Calculated properties

LuBiTa2Se8 (space group Cm) was studied in GGA-PBE, where its conventional cell volume equals 699.6 Å³ and its number of atoms in the cell equals 24.